Calculated properties

With PBEsol, we obtain for NaSbTe$_2$ [P3m1] a unit cell volume (Z = 1) of 152.7 Å³.
With r²SCAN, we obtain for intermetallic Li$_2$CdPb [F-43m] a unit cell volume (Z = 4) of 330.9 Å³ and a volume per atom of 20.68 Å³.
Calculations on Eu3S4 [I-43d] with RPBE yield a unit cell volume of 658.3 Å³, a number of atoms in the cell of 28 and a volume per atom of 23.51 Å³.
Calculations on intermetallic MgAuZn [Imma] with r²SCAN yield a unit cell volume of 206.5 Å³ and a number of atoms in the cell of 12.
Calculations on BeZnGeSiAs$_4$ [I-4] with PBEsol yield a unit cell volume (16 atoms) of 327.4 Å³.
Calculations on BaCaAu2Bi2 [C2/m] with SevenNet-0 (machine-learned potential) yield a conventional cell volume of 358.7 Å³ and a number of formula units Z of 2.
Calculations on diamond cubic Si with SCC-DFTB (tight binding) yield a cell volume of 162.7 Å³ and a number of atoms in the cell of 8.
With r2SCAN+rVV10, we obtain for Ra3PuSe7 [Imm2] a cell volume of 712.4 Å³ and a number of atoms in the cell of 22.